Calculated properties

Calculations on diamond-cubic Ge in Fd-3m with PBEsol+D3(BJ) yield a conventional cell volume (8 atoms) of 179.2 Å³.
Calculations on wurtzite indium arsenide in P63mc with SevenNet-l3i5+D3(BJ) (machine-learned potential) yield a unit-cell volume of 114.1 Å³ and a number of formula units Z of 2.
Calculations on Mn5Ni in P-62m with MACE-MPA-0 (machine-learned potential) yield a volume of the conventional unit cell of 66.67 Å³ and a number of atoms in the cell of 6.
Calculations on aluminum nitride in P-6m2 with PBE yield a volume of the conventional unit cell of 18.00 Å³ and a number of atoms in the cell of 2.
Calculations on Ba2AgAu3Sb4 in P-4m2 with r2SCAN+rVV10 yield a unit-cell volume (10 atoms) of 264.6 Å³.
Calculations on rock salt barium sulfide with PBE+D3(BJ) yield a cell volume V (8 atoms) of 264.2 Å³.
With MACE-MPA-0 (machine-learned potential), we obtain for wurtzite AlP in P63mc a unit cell volume (4 atoms) of 83.18 Å³.
Calculations on wurtzite ZnS in P63mc with PBEsol yield a unit cell volume (4 atoms) of 76.99 Å³.